Computed values

crystal  symmetry  theory  result
HfMgLi6O6  R3  r2SCAN  magnetic moment 0.00 μB per formula unit
Ti8GaN4  I4/m  LDA  net magnetic moment 0.00 μB per formula unit
NbGaSi  Cmcm  rev-vdW-DF2  total spin moment 0.00 μB/formula unit
Cd5MgSi6P12  Pc  HSEsol  total magnetic moment 0.00 μB per formula unit